CsRb2Fe8Te8 [Immm]
functional: r2SCAN meta-GGA
magnetic moment: 0.00 μB/formula unit